formula; symmetry; system; functional; remark; result
(3 1 0) La₂N₂S surface; #15; -; r²SCAN; -; surface energy 0.85 J m⁻²
K₃Np(PO₄)₂; #11; -; r²SCAN; -; "shortest P–O distance 1.52 Å; shortest Np–O distance 2.37 Å; shortest K–O distance 2.67 Å"
GaCrF3; P-1; -; r2SCAN+U+rVV10; -; "Bader volume averaged over Ga sites 22.5 Å³; Bader volume averaged over Cr sites 10.9 Å³; Bader volume averaged over F sites 13.6 Å³"
MnVSbO₆; #60; -; r2SCAN+U; -; "highest phonon frequency ω_max 875 cm-1; maximum longitudinal phonon frequency at the Gamma point 862 cm-1; first moment of the normalized phonon density of states 398 cm-1; Debye temp. (from avg. phonon frequency) 763 K; largest phonon band gap 0 cm-1; zero-point energy 73.9 meV per atom"
SrWO₄ (strontium tungstate); #36; -; r²SCAN; -; "shortest W–O distance 1.78 Å; shortest Sr–O distance 2.51 Å"
PaCBr; #12; -; r2SCAN+rVV10; -; magnetic moment 0.00 μ_B/atom
Mg₂CdTe₃; #44; temperature: 300; r2SCAN+rVV10; -; r2SCAN BTE lattice thermal conductivity along c at 300 K 5.02 W m⁻¹ K⁻¹
CuIr₂O₆; #150; 193Ir Mössbauer spectroscopy; r²SCAN; -; average isomer shift relative to Ir metal -0.55 mm/s
cadmium diarsenide (100) on a strontium disulfide (100) substrate; -; -; r2SCAN+rVV10; -; "work per unit area to separate the interface into two free surfaces 0.79 J m⁻²; shortest distance across the interface 2.24 Å; interface dipole potential 0.25 eV"
amorphous Si11Sb7Te55Se27; -; -; r2SCAN+rVV10; a learned potential made the glass; "mass per unit volume 4.988 g/cm³; Young's modulus 16.455 GPa; average coordination number Z 2.423; mean bond distance 2.620 Å; energy of formation -0.062 eV per atom"
LiSr₂ReN₄; #11; -; r²SCAN; -; "shortest Re–N distance 1.81 Å; shortest Li–N distance 1.98 Å; shortest Sr–N distance 2.62 Å"
Bi3AsS6; P21/m; (001) surface, ending in S over Bi, from the bulk band edges; HSE06; -; E_vac − E_CBM 4.64 eV
Nb5Si3; I4/mcm; -; r²SCAN; -; "root-mean-square displacement of Nb along one axis at 298 K 0.055 Å; root-mean-square displacement of Si along one axis at 298 K 0.060 Å"
Be2GeSiAs4; I-4; at 600 K; r²SCAN; -; "lattice thermal conductivity κ_L in the a direction 26 W m⁻¹ K⁻¹; b-direction phonon thermal conductivity k_ph 26 W m⁻¹ K⁻¹; κ_L,c 25 W m⁻¹ K⁻¹"
antifluorite potassium sulphide; -; -; DD-RSH-CAM; -; theoretical band-gap energy 4.59 eV
BaCaAgZn; #216; -; r²SCAN; -; "ε_2^inter(3 eV) 7.4; ε_2^inter(5 eV) 3.4"
BiInS₃; #62; -; r2SCAN+rVV10 and r2SCAN; -; "frequency of the most intense Raman mode 274 cm-1; area percentage of the strongest Raman peak 37; differential Raman cross section per unit volume of the strongest line 7400 ×10⁻⁹ per cm per sr; Raman efficiency summed over all modes 20000 ×10⁻⁹ per cm per sr; isotropic average of the electronic dielectric tensor 8.77"
YFe₂Ni; #166; -; r²SCAN; -; average volume per atom 15.4 Å^3/atom
MoNi₃Pt₂; #12; -; r²SCAN; -; magnetic moment 0.19 μ_B/atom
Sr9Bi3N2; P-3m1; -; r2SCAN+rVV10; -; mean ε2 over 800–2500 nm (interband only, no Drude term) 8.2
ordered Hg₀.₄Cd₀.₄Zn₀.₂Te; #119; -; HSE06 + spin-orbit coupling; -; "intrinsic electrical conductivity in the a direction divided by the relaxation time at 300 K 7.4e-06 ×10¹⁸ per Ω m s; intrinsic electrical conductivity in the a direction divided by the relaxation time at 600 K 0.0077 ×10¹⁸ per Ω m s; intrinsic electrical conductivity in the a direction divided by the relaxation time at 900 K 0.099 ×10¹⁸ per Ω m s; σ_cc/τ at zero doping and T = 300 K 6.5e-06 ×10¹⁸ per Ω m s; σ_cc/τ at zero doping and T = 600 K 0.0068 ×10¹⁸ per Ω m s; σ_cc/τ at zero doping and T = 900 K 0.085 ×10¹⁸ per Ω m s"
CuCo₅S₈; #216; -; r²SCAN; metallic, and in good metals electrons carry most of the heat; "B/G 2.05; v_l 6.27 km/s; v_t 3.41 km/s; average sound velocity 3.80 km/s; T_Debye 459 K; κ_ph,min 1.2 W m⁻¹ K⁻¹"
Y2ZnAl2; P4/mbm; -; r²SCAN; -; "ε_2^inter(3 eV) 10; ε_2^inter(5 eV) 8.2"
CuGaAl; P4/nmm; (100) surface, 16.3 Å film; r2SCAN+D3(BJ); -; electron work function 4.58 eV